Simulation summary

Compound	Symmetry	Method	Remark	Result
ErCmS3	Cmcm	r2SCAN shifted to the HSE06 gap	-	refractive index in the long-wavelength limit 2.59; high-frequency dielectric constant 6.72; refractive index at 589 nm 2.80; optical birefringence (λ → ∞) 0.103; birefringence value (Δn) at λ = 589 nm 0.139; direct absorption onset at α = 1 μm⁻¹ 2.61 eV
Tl3Ba in contact with Al2O3	-	r2SCAN	a learned potential made the glass; this method failed a lab check: effective work function on HfO₂	metal gate effective work function 3.442 eV